compound & symmetry & theory & remark & result \\
\hline
Ti3InN & Pm-3m & r2SCAN meta-GGA & - & conventional cell volume 73.75 Å³; number of formula units Z 1 \\
titanium telluride (Ti3Te7) & C2/m & r2SCAN+rVV10 & - & conventional cell volume (160 atoms) 4576 Å³; volume per atom 28.60 Å³ \\
Cs2KNaOAt2 & Immm & PET-MAD-S 1.6 (machine-learned potential) & - & conventional cell volume 573.4 Å³; number of atoms in the cell 14 \\
lanthanum osmium iridium boride (La2Os2Ir3B4) & Fmmm & DFT (PBE) & - & conventional cell volume 645.5 Å³; number of atoms in the cell 44; volume per atom 14.67 Å³ \\
potassium iron selenide (K4FeSe4) & P42/nmc & r2SCAN+rVV10 & - & conventional cell volume 566.1 Å³; number of atoms in the cell 18 \\
Pb2CGe & P-4m2 & DFT (PBE) & - & conventional cell volume (4 atoms) 104.3 Å³ \\
MnCmOTe2 & C2/m & r2SCAN meta-GGA & - & conventional cell volume 457.2 Å³; number of atoms in the cell 20; volume per atom 22.86 Å³ \\
wolframite-type manganese molybdate & - & revPBE+D3 & D3 may have made this false & conventional cell volume 133.4 Å³; number of formula units Z 2 \\
YBr3 (yttrium bromide) & Pmmn & HSE06 hybrid DFT & - & conventional cell volume 313.9 Å³; number of formula units Z 2; volume per atom 39.24 Å³ \\
Na2Ag2NpS4 & C2/m & r2SCAN meta-GGA & - & conventional cell volume (Z = 2) 400.9 Å³ \\
Pb5SSe2Te2 & R3m & DFT (PBEsol) & - & conventional cell volume (hexagonal axes, 30 atoms) 891.4 Å³; volume per atom 29.71 Å³ \\
calcium scandium telluride (CaSc2Te4) & C2/m & r2SCAN meta-GGA & - & conventional cell volume (Z = 2) 450.8 Å³; volume per atom 32.20 Å³ \\
Ga4Te2SeS & P3m1 & DFT-LDA & - & conventional cell volume 205.6 Å³; number of atoms in the cell 8 \\
wolframite-type zinc tungstate & - & DFT-LDA & - & conventional cell volume 126.9 Å³; number of atoms in the cell 12 \\
Cu4AsTe3 & Fmm2 & DFT (PBEsol) & - & conventional cell volume 1316 Å³; number of formula units Z 8; volume per atom 20.56 Å³ \\
Sr4PtAg intermetallic & P4/mmm & r2SCAN meta-GGA & - & conventional cell volume 217.4 Å³; number of atoms in the cell 6 \\
zirconium platinum selenide (ZrPtSe4) & P-3m1 & r2SCAN+rVV10 & - & conventional cell volume 141.5 Å³; number of formula units Z 1 \\
Mn2CrSbS6 & Cm & r2SCAN+U+rVV10 & - & conventional cell volume 400.0 Å³; number of formula units Z 2 \\
Nb4Al2CN & P-3m1 & DFT (PBEsol) & - & conventional cell volume 112.5 Å³; number of atoms in the cell 8; volume per atom 14.07 Å³ \\
ordered Ga0.5Al0.5P & Cm & MACE-MPA-0 (machine-learned potential) & - & conventional cell volume (24 atoms) 502.3 Å³ \\
rutile hafnium oxide & - & DFT-LDA & - & conventional cell volume 73.07 Å³; number of formula units Z 2; volume per atom 12.18 Å³ \\
AgAlOSe & Pmm2 & PBE+D3(BJ) & - & conventional cell volume (4 atoms) 95.21 Å³; volume per atom 23.80 Å³ \\
LiScSeTe & R3m & SCAN+rVV10 & - & conventional cell volume (hexagonal axes) 346.4 Å³; number of atoms in the cell 12 \\
Zr3CuPtNiAl3 & P-6 & EAM (force field) & - & conventional cell volume 155.2 Å³; number of formula units Z 1 \\
PdCu4 intermetallic & Immm & DFT (PBEsol) & - & conventional cell volume 120.4 Å³; number of formula units Z 2 \\
praseodymium palladium germanide (Pr2Pd3Ge5) & Ibam & r2SCAN meta-GGA & - & conventional cell volume (Z = 4) 769.6 Å³ \\
chromium gallium aluminum carbide (Cr4GaAlC2) & P-6m2 & MACE-MPA-0 (machine-learned potential) & - & conventional cell volume 89.07 Å³; number of formula units Z 1 \\
zinc lutetium aluminum selenide (ZnLuAlSe4) & I-4 & HSE06 hybrid DFT & - & conventional cell volume 390.7 Å³; number of atoms in the cell 14 \\
CsNi(CN)2Br & I4/mmm & r2SCAN meta-GGA & - & conventional cell volume 586.3 Å³; number of formula units Z 4; volume per atom 20.94 Å³ \\
cesium thallium indium iodide (Cs4Tl3InI8) & P-3m1 & PET-OMAD-S (machine-learned potential) & - & conventional cell volume (16 atoms) 754.9 Å³; volume per atom 47.18 Å³ \\
LiO & C2/m & MACE-MPA-0 (machine-learned potential) & - & conventional cell volume (8 atoms) 75.83 Å³ \\
calcium palladium platinum hydride (Ca2PdPtH8) & C2/m & BLYP & - & conventional cell volume 279.6 Å³; number of atoms in the cell 24 \\